Computed values

[DFT-r2SCAN] Li2YbNb2O7 (space group Imm2): spin polarization P of the electric current = 19 %
[DFT-r2SCAN] RbZn2F6 (space group P-31m): spin polarization P of the electric current = -100 %
[r²SCAN+rVV10] K3NaU2Se6 (space group C2/m): spin polarization P of the electric current = 100 %
[r²SCAN+U] K3BaCe2O6 (space group C2/m): spin polarization P of the electric current = 100 %
[DFT-r2SCAN] LaAg2F6 (space group C2/m): spin polarization P of the electric current = -100 %
[DFT-r2SCAN] Na3Cr3VSe8 (space group R-3m): spin polarization P of the electric current = 99 %
[r²SCAN+rVV10] K2U2TiTe6 (space group C2/m): spin polarization P of the electric current = 100 %